BaAg₂Pd [Cmcm] was studied in DFT (PBEsol), where its unit cell volume equals 380.6 Å³ and its number of atoms in the cell equals 16.

KAgO [I4/mmm] was studied in DFT (PBE), where its volume of the conventional unit cell (Z = 8) equals 554.5 Å³.

TaW₂ReS₈ [Pmmn] was studied in r2SCAN+rVV10, where its unit cell volume equals 438.5 Å³, its number of formula units Z equals 2 and its volume per atom equals 18.27 Å³.

Within DFT (r2SCAN), V5Si3 [I4/mcm] is found to have a cell volume V of 412.2 Å³ and a number of formula units Z of 4.

Rh₂IrSn [Pmmn] was studied in DFT (r2SCAN), where its unit cell volume (8 atoms) equals 121.9 Å³.

Within DFT (r2SCAN), LaTi2In3 [P4/mmm] is found to have a unit cell volume of 138.0 Å³, a number of atoms in the cell of 6 and a volume per atom of 23.00 Å³.

potassium tetrafluorocuprate(II) [P2₁/c] was studied in DFT (PBE), where its cell volume V equals 244.6 Å³ and its number of formula units Z equals 2.

Be2Nb2O7 [C2] was studied in hybrid DFT (HSE06), where its cell volume V equals 236.1 Å³, its number of atoms in the cell equals 22 and its volume per atom equals 10.73 Å³.

Within DFT-LDA, YZrN₂ [R3̄m] is found to have a unit-cell volume (hexagonal axes, Z = 3) of 151.1 Å³.

BaAlAc3Te3 [Pm-3m] was studied in r2SCAN+rVV10, where its volume of the conventional unit cell equals 308.9 Å³ and its number of atoms in the cell equals 8.

TaAu [P4/nmm] was studied in DFT (PBEsol), where its unit-cell volume equals 68.78 Å³ and its number of formula units Z equals 2.

δ-tantalum nitride was studied in HSEsol, where its volume of the conventional unit cell equals 82.64 Å³ and its number of atoms in the cell equals 8.